Within DFT (r2SCAN), Rh3SbTe (Pmc21) is found to have a N_4d(EF) of Rh in states/(eV·Rh atom) of 0.57, a N_5s(EF) of Sb in states/(eV·Sb atom) of 0.053, a N_5p(EF) of Sb in states/(eV·Sb atom) of 0.25, a N_5s(EF) of Te in states/(eV·Te atom) of 0.054 and a N_5p(EF) of Te in states/(eV·Te atom) of 0.30.
Within DFT (r2SCAN), EuPb3 (Pm-3m, no. 221) is found to have a N_5d(EF) of Eu in states/(eV·Eu atom) of 0.24, a N_4f(EF) of Eu in states/(eV·Eu atom) of 0.13, a N_6s(EF) of Pb in states/(eV·Pb atom) of 0.021 and a N_6p(EF) of Pb in states/(eV·Pb atom) of 0.20.